DFT results

tetragonal CuNiScSi$_2$ [I-4m2, tetragonal] by r²SCAN => closest Cu–Si contact distance 2.30 Å, closest Ni–Si contact distance 2.30 Å, nearest-neighbour spacing d(Si–Si) 2.30 Å, closest Sc–Si contact distance 2.91 Å
SrCuCmS3 [Cmcm] by r²SCAN => m$_e$* 0.75 m_e
amorphous InO (atomic ratio In:O = 40:60), Eu$_{\mathrm{In}}$, mean of the individual site values by HSE06 (remark: this method failed its lab check; a learned potential made the glass; the carrier often lies away from the defect) => (0/+1) CTL above the VBM 0.58 eV, (0/+1) CTL below the CBM 1.54 eV
orthorhombic Ta$_3$AlO$_3$N$_4$ [Amm2, orthorhombic] by r²SCAN => ρ$_{calc}$ 8.27 g/cm3, E$_{compound}$ − E$_{competing}$ phases 155 meV/atom, cohesion energy 6.96 eV per atom
trigonal Lu$_2$C [P-3m1, trigonal] by r²SCAN => E$_f$ -0.48 eV per atom
Sc4Pd3Pt2 [C2/m] by r²SCAN (remark: metallic, and in good metals electrons carry most of the heat) => bulk modulus divided by modulus of rigidity 3.80, longitudinal wave speed c$_L$ 4.32 km s⁻¹, speed of sound (transverse waves) 1.91 km s⁻¹, average sound speed v$_{avg}$ 2.15 km s⁻¹, Debye temperature θ$_D$ 248 K, minimum phonon thermal conductivity 0.68 W/m·K
half-Heusler CoTiSb, self-trapped electron polaron by r²SCAN (remark: no self-trapped carrier was found) => polaron binding energy 0.00 eV
Rb2PbO3 [Pnma], O vacancy, site 8d at 0.01 0.12 0.73 by DD-RSH-CAM (remark: further charges may be stable) => (+1/+2) CTL above the VBM 2.59 eV, (+1/+2) CTL below the CBM 1.66 eV, (0/+1) CTL above the VBM 2.75 eV, (0/+1) CTL below the CBM 1.50 eV
monoclinic Tc$_2$Nb$_2$C$_3$ [C2/m, monoclinic], (31-1) surface plane by PBEsol => surface energy per unit area 1.72 J/m²
tetragonal FeYB [P4/nmm, tetragonal], under 4 GPa pressure by PBEsol+DMFT => largest persistent d-electron local moment in the paramagnet 0.465 Bohr magnetons, maximum equal-time d-shell moment 1.773 Bohr magnetons, quasiparticle mass renormalisation 1.354
Au$_5$Sn/SiGe(001) by r2SCAN with HSE06 band edges (remark: this method failed its lab check) => n-type SBH 0.86 eV, p-type SBH 0.18 eV
rhombohedral NbTiC [R-3m, rhombohedral] by r²SCAN => atomic volume 13.7 Å^3/atom
orthorhombic Zn$_3$IrSr$_4$ [Pmm2, orthorhombic] by r²SCAN => ħω_p (intraband, unscreened) 3.12 eV, minimum Drude plasma frequency over polarization directions 1.66 eV, ħω of the lowest plasmon 6.88 eV, quasi-static Q$_{LSPR}$ (−ε$_1$/ε$_2$) at 633 nm 0.38, absorptance averaged over the solar spectrum in the opaque limit 40 %, light transmittance τ$_v$ of a 10 nm layer 40 %
tetragonal In$_3$Au$_4$ [I4/mmm, tetragonal] by r²SCAN => reflectance at 450 nm 73 %, reflectance at 550 nm 73 %, reflectance at 633 nm 75 %, reflectance at 650 nm 75 %
tetragonal AuNiSc$_2$C [P4/mmm, tetragonal] by r²SCAN (remark: metallic, and in good metals electrons carry most of the heat) => bulk modulus divided by modulus of rigidity 2.13, longitudinal wave speed c$_L$ 5.41 km s⁻¹, speed of sound (transverse waves) 2.91 km s⁻¹, average sound speed v$_{avg}$ 3.25 km s⁻¹, Debye temperature θ$_D$ 390 K, minimum phonon thermal conductivity 1.0 W/m·K
monoclinic YBa$_5$C$_6$ [C2/m, monoclinic], under 2 GPa pressure by TM => calculated bandgap energy 0.00 eV
orthorhombic Ti$_2$ZrGeO$_8$ [Cmmm, orthorhombic] by PBEsol => lowest optical-branch frequency at the BZ center (negative for an imaginary mode) -52.72 1/cm
MgGeTeO6 [P312] by r²SCAN => arithmetic mean of the Voigt and Reuss shear moduli 81.03 GPa, E$_{VRH}$ 203.9 GPa, single-crystal elastic constant C11 336.9 GPa, single-crystal elastic constant C12 134.9 GPa, single-crystal elastic constant C13 60.57 GPa
KNbO3 [P4mm] by r²SCAN (remark: has imaginary modes) => ε$_∞$ 5.07, optical index n 2.25, refractive index anisotropy (Δn) 0.220, reflectance in the transparent region below the gap 0.148, α$_{el}$ 8.92 Å³ per formula unit, ω$_{LO}$,max 839 1/cm [lab value: KNbO3 (Amm2): electronic permittivity 4.69, refractive index 2.33 (at 633 nm); KNbO3 (orthorhombic, Amm2): size of the birefringence 0.1789 (single crystal, at 532 nm)]
Ga-1212 GaCu$_2$EuSr$_2$O$_7$ by r²SCAN => B$_0$ 125 GPa
orthorhombic AuSn$_4$(001)/hexagonal TaB$_2$(10-12) interface by r2SCAN+rVV10 => work of separation W$_{sep}$ 2.53 J/m², smallest cross-interface atomic separation 2.85 Å, work function difference (AuSn$_4$ minus TaB$_2$) 0.08 eV
trigonal InCuSe$_2$ [P3m1, trigonal] by r2SCAN+rVV10 => magnetization M 0.00 μ_B/atom
hexagonal PbSe [P6$_3$/mmc, hexagonal] by r2SCAN+rVV10 => m$_e$* (DOS) 0.30 m_e, conduction-band effective DOS at 300 K 4.2e+18 per cm³, energy difference between the first and second conduction bands 1.57 eV, hole eff. mass 0.20 m_e, effective hole mass for density of states calculations 0.19 m_e, valence band effective density of states N$_v$ at 300 K 2e+18 per cm³ [lab value: PbSe (halite, Fm-3m): hole mass 0.34 m_e]
tetragonal Ag$_2$CaO$_4$ [I4$_1$/a, tetragonal], Ca$_{\mathrm{i}}$, host decomposition products as atomic reservoirs by r2SCAN with HSE06 band edges (remark: further charges may be stable) => formation energy with the Fermi level at midgap 3.77 eV
tetragonal Fe$_8$Si [I4/mmm, tetragonal], FM spin arrangement by PBEsol => calculated bandgap energy 0.00 eV
orthorhombic MgSiN$_2$ [Pna2$_1$, orthorhombic] by r²SCAN => E$_f$ -1.37 eV per atom
LaCuMgTe3 [P21/m] by r2SCAN + spin-orbit coupling => valence-band spin splitting 0.00 meV, spin-splitting coefficient α$_{VB}$ 0.00 eV Å, energy separation of the spin-split conduction bands 0.00 meV, conduction-band spin-splitting constant α 0.00 eV Å
FeCoP2 [Pmc21] by r²SCAN => shear modulus 142 GPa, E 346 GPa, transverse contraction ratio 0.22, ρ$_{calc}$ 6.54 g/cm3, bulk modulus 206 GPa, universal anisotropy index A^U 0.09
ZnCuGaAl [Cmme] by PET-OMat-S (machine-learned potential) (remark: doubtful: it relaxed to a cell whose proportions differ from the given one's by over 8%) => E$_f$ -0.02 eV per atom
triclinic C$_{10}$H$_{12}$CdN$_4$O$_4$ [P-1, triclinic], Vac$_{\mathrm{N}}$, atomic position 2i: 0.23, 0.12, 0.24 by DD-RSH-CAM => (0/+1) CTL above the VBM 1.46 eV, (0/+1) CTL below the CBM 5.29 eV, (-1/0) CTL above the VBM 3.76 eV, (-1/0) CTL below the CBM 3.00 eV
triclinic C$_{14}$H$_{12}$CuN$_2$O$_8$S$_2$ [P-1, triclinic] by r2SCAN+rVV10 => magnetic moment at the N site 0.04 Bohr magnetons, magnetic moment at the Cu site 0.71 Bohr magnetons
Ca2ZnCrN4 [Pmn21] by r2SCAN shifted to the HSE06 gap => refractive index at 589 nm for light polarized along a 3.27, refractive index along the b axis at 589 nm 2.78, c-axis refractive index at 589 nm 2.88